Simulation summary

Ta7Se2S (Cm) by r2SCAN+rVV10 → cell volume 1108 Å³, number of formula units Z 6
NiCuS6 (P2/m) by r2SCAN+rVV10 → cell volume (16 atoms) 274.6 Å³
AlGa2Mo (I4/mmm) by PET-OMat-S (machine-learned potential) → cell volume (Z = 2) 122.1 Å³
GaMnTaC (P-6m2) by PET-OMat-S (machine-learned potential) → cell volume (8 atoms) 102.7 Å³
Ga2V2Zr (I4/mmm) by DFT-r2SCAN → cell volume (10 atoms) 163.2 Å³, volume per atom 16.32 Å³
In4AuRhY2 (Amm2) by DFT-r2SCAN → cell volume 355.8 Å³, number of atoms in the cell 16
GaPdNiSrSi (Pma2) by DFT-r2SCAN → cell volume 358.8 Å³, number of formula units Z 4
Al4Fe8Er (I4/mmm) by DFT-PBE → cell volume 353.9 Å³, number of atoms in the cell 26, volume per atom 13.61 Å³
TbPm2K3S6 (C2/m) by r2SCAN+rVV10 → cell volume 637.4 Å³, number of formula units Z 2
Al2YLaO6 (P4/mmm) by DFT-PBEsol → cell volume 104.0 Å³, number of atoms in the cell 10
NpCr2Rb2S6 (C2/m) by DFT-r2SCAN → cell volume (22 atoms) 551.5 Å³
delafossite copper scandium oxide (R-3m) by SevenNet-l3i5 (machine-learned potential) → cell volume (hexagonal axes, Z = 3) 156.5 Å³, volume per atom 13.04 Å³
V2GeO (Cmmm) by DFT-PBE → cell volume 102.4 Å³, number of atoms in the cell 8, volume per atom 12.80 Å³
antiperovskite InSc3N by WC → cell volume 86.03 Å³, number of atoms in the cell 5
SnRh3 (P6_3/mmc) by DFT-r2SCAN → cell volume (8 atoms) 121.1 Å³, volume per atom 15.14 Å³
Pb3SnO4 (I4mm) by DFT-HSE06 → cell volume 336.4 Å³, number of formula units Z 2, volume per atom 21.03 Å³
Al3ZnTh4 (Pm) by DFT-r2SCAN → cell volume 210.9 Å³, number of formula units Z 1
CoInPaS3 (Cmcm) by DFT-r2SCAN → cell volume 552.2 Å³, number of formula units Z 4
Sr4Sn3Ge (Pmm2) by DFT-PBEsol → cell volume (8 atoms) 258.3 Å³
Pb2SeS3 (Pmc21) by PET-OMat-S (machine-learned potential) → cell volume (12 atoms) 301.4 Å³, volume per atom 25.11 Å³
NiPdBaAs2 (I-4m2) by DFT-PBEsol → cell volume 204.8 Å³, number of atoms in the cell 10
zirconium disulphide (P4_2/nmc) by SevenNet-0+D3(BJ) (machine-learned potential) (remark: doubtful) → cell volume 120.3 Å³, number of formula units Z 2
Ga2Ti6Se (Fm-3m) by DFT-PBEsol → cell volume (36 atoms) 622.4 Å³
Si2CO6 (I4_1/amd) by r2SCAN+rVV10 → cell volume 964.8 Å³, number of formula units Z 8
CaAs2O6 (Pnma) by DFT-r2SCAN → cell volume (36 atoms) 371.5 Å³
In4BP2Sb3 (R3m) by HISS → cell volume (hexagonal axes, 30 atoms) 816.0 Å³
AuGaTe2 (I4/mcm) by PET-MAD-S 1.6 (machine-learned potential) (remark: doubtful: it relaxed to a cell whose proportions differ from the given one's by over 8%) → cell volume (Z = 4) 405.9 Å³
Sn2Hg3Cs2 (I2_13) by DFT-r2SCAN → cell volume (28 atoms) 1202 Å³
AlMnSi (I4mm) by DFT (LDA) → cell volume (Z = 2) 68.88 Å³
ZnAgCuSiTe4 (C2) by SevenNet-l3i5 (machine-learned potential) → cell volume 462.1 Å³, number of formula units Z 2
WRuCo4Si4 (Cmmm) by DFT-r2SCAN → cell volume 242.9 Å³, number of formula units Z 2
Pt2CuPbO6 (Cmmm) by DFT-PBEsol → cell volume 242.6 Å³, number of atoms in the cell 20